[PET-OMAD-S (machine-learned potential)] Sc4In2GaN7 (I4mm): lowest zone-center optical phonon frequency (negative if imaginary) = -99.21 cm-1
[PET-MAD-S 1.6 (machine-learned potential)] WAl5 (R32), uniaxial [1-100] strain of +3.6%: lowest zone-center optical phonon frequency (negative if imaginary) = 141.1 cm-1